Simulation summary

r2SCAN run on cubic La4Rh7Bi6 in Im-3m, #229 finished: elastic constant (C11) = 152 GPa, elastic constant (C12) = 80.3 GPa, elastic constant (C44) = 46.4 GPa
r²SCAN+U run on CsBe2TiF8 in P-1 finished: formation energy = -3.52 eV/atom
r2SCAN run on rhombohedral CoSbS2 in R-3m, #166 finished: mean Bader charge (Co) = 0.80 e, mean Bader charge (Sb) = 0.43 e, mean Bader charge (S) = -0.62 e
DD-RSH-CAM run on tetragonal RbMg4Sb3 in P4/mmm, #123 finished: calculated band gap = 1.46 eV
r²SCAN+rVV10 run on rhombohedral H2Si2O3 in R-3, #148 finished: elastic constant (C15) = 1.3 GPa
r²SCAN+rVV10 run on hexagonal CsY2InSe4 in P-6m2, #187 finished: energy above hull = 36 meV/atom, cohesive energy = 4.64 eV/atom, density = 5.14 g/cm³
RS-DDH run on tetragonal GeS2 in P4_2/nmc, #137 finished: calculated band gap = 2.48 eV; vs experiment: GeS2 (amorphous): optical gap 3.2 eV (298 K, approximate)
r2SCAN run on hexagonal HfZn2 in P6_3/mmc, #194 finished: mean Bader basin volume (Hf) = 15.5 Å³, mean Bader basin volume (Zn) = 17.1 Å³
DD-RSH-CAM run on monoclinic Cu3Ga3Te4Se2 in C2, #5, V_Te defect, Wyckoff site 4c, atomic coordinates 0.17, 0.26, 0.17 (remark: further charges may be stable) finished: transition level above valence band (0/-2) = 1.13 eV, transition level below conduction band (0/-2) = 0.54 eV
HSE06 run on tetragonal Ta2WO6 in P4_2/mnm, #136 (remark: doubtful: it includes the strain energy of another functional's geometry) finished: formation energy = -2.37 eV/atom
r²SCAN+DMFT at 600 K, paramagnetic run on Y3NiAlSe7 in P63 finished: largest instantaneous local moment along one axis by DMFT = 1.86 μB, paramagnet's largest lasting local moment along one axis by DMFT = 1.80 μB, gap of the paramagnet by DMFT = 2.72 eV
HSE06 run on CuZnAs in F-43m finished: calculated band gap = 0.00 eV
r²SCAN+rVV10 run on orthorhombic RbKAs3 in Fmmm, #69 finished: electrons per atom (filled shells, As 4p) = 3.7, band centre from the valence band top (filled shells, As 4p) = -3.01 eV
r2SCAN run on cubic Ca3Pd6Ga2 in Im-3m, #229 finished: nearest neighbours (Pd–Ga) = 2.56 Å, nearest neighbours (Ca–Pd) = 3.04 Å
r²SCAN+rVV10 run on monoclinic AuSn6Se3S2 in C2/m, #12 finished: unscreened plasma energy of free electrons = 4.00 eV, least unscreened plasma energy over polarisations = 3.69 eV, lowest plasmon = 16.17 eV, plasmonic quality −ε1/ε2 at 633 nm = 0.01, sunlight absorbed by an opaque piece = 39 %, daylight through a 10 nm film = 20 %
r²SCAN+rVV10 run on Ti2SiAsTe2 in P-4m2 finished: states at Fermi level with spin-orbit coupling = 0.33 per eV per atom
r²SCAN+rVV10 run on orthorhombic Sr2Bi3 in Immm, #71 finished: states at Fermi level with spin-orbit coupling = 0.43 per eV per atom
r²SCAN+rVV10 with HSE06 band edges run on cubic YH2(110) contact to hexagonal GaN(11-20), fit 3 (remark: this method failed a lab check: a barrier's change between two metals on one substrate) finished: electron barrier = 0.754 eV, hole barrier = 2.45 eV
r²SCAN+rVV10 with HSE06 band edges run on F-43m BAs(110) on Fm-3m SrCl2(111) finished: valence offset (film less substrate) = 3.37 eV, conduction offset (film less substrate) = -1.52 eV
r2SCAN run on orthorhombic NaGaTe2 in Pna2_1, #33 finished: electronic permittivity by r2SCAN = 6.00
r2SCAN run on ZrAu3Zn in C2/m finished: plasma frequency = 3.93 eV, rms Fermi velocity = 6.50 ×10⁵ m/s, resistivity times mean free path = 22.4 ×10⁻¹⁶ Ω m², lowest plasma frequency = 2.73 eV, highest plasma frequency = 4.69 eV, resistivity times mean free path along best axis = 17.1 ×10⁻¹⁶ Ω m²
HSE06 run on tetragonal BaAg2S2 in I4_1/amd, #141 finished: calculated least direct gap = 3.15 eV, calculated band gap with spin-orbit coupling = 3.04 eV
BLYP run on orthorhombic GaAlBP3 in Imm2, #44 finished: hole mass (harmonic mean over directions) = 0.298 m_e
r2SCAN run on monoclinic Mg5MnSe6 in C2/m, #12 finished: elastic constant (C44) = 44.5 GPa, elastic constant (C55) = 44.5 GPa, elastic constant (C66) = 45.5 GPa, elastic constant (C15) = 1.4 GPa, elastic constant (C25) = -1.5 GPa, elastic constant (C35) = -0.1 GPa
r²SCAN+rVV10 with HSE06 band edges run on R-3m LiCoO2(10-14) on F-43m AlSb(110) finished: valence offset (film less substrate) = -1.90 eV, conduction offset (film less substrate) = 0.80 eV
r2SCAN run on monoclinic ZrSi2O6 in C2/c, #15 finished: energy above hull = 58 meV/atom, cohesive energy = 6.79 eV/atom, density = 3.50 g/cm³
r2SCAN run on monoclinic Ca3Pa2ZrN6 in C2/m, #12 finished: resistivity times mean free path along worst axis = 32.5 ×10⁻¹⁶ Ω m²
r2SCAN run on tetragonal Sc2ZrAuN in P4/mmm, #123 (remark: metallic, and in good metals electrons carry most of the heat) finished: bulk over shear modulus = 1.63, longitudinal sound speed = 5.87 km/s, transverse sound speed = 3.41 km/s, mean sound speed = 3.78 km/s, Debye temperature = 438 K, minimum lattice thermal conductivity = 1.1 W/(m K)
r²SCAN+rVV10 run on trigonal Sr6N3I2Cl in P-3m1, #164 finished: energy above hull = 4 meV/atom, cohesive energy = 4.00 eV/atom, density = 4.69 g/cm³, formation energy with spin-orbit coupling = -1.475 eV/atom
r2SCAN run on orthorhombic Ba2Bi2O7 in Imma, #74 finished: mean on site force constant (Ba) = 101 N/m, mean on site force constant (Bi) = 405 N/m, mean on site force constant (O) = 144 N/m
LDA run on tetragonal YSc2InN4 in P4mm, #99 finished: hole mass (harmonic mean over directions) = 0.372 m_e
r²SCAN+rVV10 run on δ-Ni2Si(101)/rhombohedral Bi2Se3(0001) junction (remark: this method failed a lab check: work of separation) finished: work of separation = 0.88 J/m²